DFT results

At the r2SCANh level, ordered Hg0.4Zn0.6S in Imm2 shows an electronic permittivity of 6.18, a lowest optical vibration at Γ of 28 cm⁻¹ and a highest vibration at Γ, with the longitudinal shift of 335 cm⁻¹.